Simulation summary

Formula  Symmetry  Functional  Result
NaBiF4  P4/mmm  DFT-LDA  elastic constant C13 40.51 GPa; elastic constant C33 108.5 GPa; elastic constant C44 18.41 GPa; Poisson's ratio (Hill average) 0.322; longitudinal speed of sound in a polycrystal 4.260 km/s; transverse speed of sound in a polycrystal 2.183 km/s
GaB2NP2  P3m1  HSE06 hybrid DFT  elastic constant C13 55.60 GPa; elastic constant C33 425.6 GPa; elastic constant C44 116.8 GPa; Poisson's ratio (Hill average) 0.179; Vickers hardness (empirical estimate) 21.43 GPa; longitudinal speed of sound in a polycrystal 9.585 km/s
Cs2LuScS4  R-3m  r2SCAN meta-GGA  elastic constant C13 25.43 GPa; elastic constant C33 104.5 GPa; elastic constant C44 28.28 GPa; Poisson's ratio (Hill average) 0.242; longitudinal speed of sound in a polycrystal 4.341 km/s; transverse speed of sound in a polycrystal 2.533 km/s
BeCdSi2P4  I-4  r2SCAN meta-GGA  elastic constant C13 65.82 GPa; elastic constant C33 145.2 GPa; elastic constant C44 71.50 GPa; Poisson's ratio (Hill average) 0.243; longitudinal speed of sound in a polycrystal 7.072 km/s; transverse speed of sound in a polycrystal 4.121 km/s
NaLi2YP2  P-3m1  DFT (PBEsol)  elastic constant C13 22.94 GPa; elastic constant C33 54.72 GPa; elastic constant C44 54.49 GPa; Poisson's ratio (Hill average) 0.133; longitudinal speed of sound in a polycrystal 6.060 km/s; transverse speed of sound in a polycrystal 3.944 km/s
YAgOSe  R-3m  DFT (PBEsol)  elastic constant C13 78.22 GPa; elastic constant C33 145.3 GPa; elastic constant C44 62.15 GPa; Poisson's ratio (Hill average) 0.318; longitudinal speed of sound in a polycrystal 4.810 km/s; transverse speed of sound in a polycrystal 2.487 km/s
LaYCu2O2Te2  P4mm  DFT (PBEsol)  elastic constant C13 55.83 GPa; elastic constant C33 92.66 GPa; elastic constant C44 4.98 GPa; Poisson's ratio (Hill average) 0.390
Ti2FeNi9  P4/mmm  DFT (PBEsol)  elastic constant C13 172.0 GPa; elastic constant C33 311.8 GPa; elastic constant C44 145.2 GPa; largest spin moment on one atom 3.018 μB; Poisson's ratio (Hill average) 0.286; longitudinal speed of sound in a polycrystal 6.531 km/s
CdIn4P4Se  R3m  DFT (PBEsol)  elastic constant C13 37.85 GPa; elastic constant C33 116.8 GPa; elastic constant C44 23.78 GPa; Poisson's ratio (Hill average) 0.307; longitudinal speed of sound in a polycrystal 4.510 km/s; transverse speed of sound in a polycrystal 2.380 km/s